Formula; Space group; System; Functional; Remark; Surface energy [J/m²]
Ga5P4As; Cm; (010) surface, 5.9 Å thick film; WC; doubtful: it includes the strain energy of another functional's geometry; 0.86
Pt-Ni-Al compound PtNiAl3; P3m1; (11-20) surface, 6.2 Å thick film; PBE; -; 1.49
Mo-Sn compound Mo3Sn; P63/mmc; (0001) surface, 4.7 Å thick film; PW91; doubtful: it includes the strain energy of another functional's geometry; 1.31
NdGaSi (neodymium gallium silicide); I41md; (110) surface; r2SCAN; -; 1.08